Calculated properties

monoclinic Cs₃ThNp₂Se₆ in C2/m, no. 12 by r2SCAN+rVV10 => cell volume per atom 33.6 Å³/atom
(011̄2)-oriented rhombohedral Cs₃Al₂H₃F₆ surface in R3̄c, no. 167 by r2SCAN+rVV10 => semilocal electron affinity χ = E_vac − EC 0.30 eV, surface ionization energy (IE) calculated with a semilocal XC functional 6.13 eV